DFT results

* La2CeP3 in P-3m1, trigonal: r2SCAN+rVV10 hull distance 0.0 meV/atom, atomisation energy per atom 5.70 eV per atom, N(EF) 0.60 per eV per atom, Sommerfeld parameter γ from the bare DOS at EF 8.52 mJ/(mol K²), density ρ 5.25 g/cm³
* LaNiAgSn2 in P4/nmm: r²SCAN hull distance 0.0 meV/atom, atomisation energy per atom 4.17 eV per atom, N(EF) 0.38 per eV per atom, Sommerfeld parameter γ from the bare DOS at EF 4.50 mJ/(mol K²), density ρ 8.15 g/cm³, formation energy with SOC -0.577 eV per atom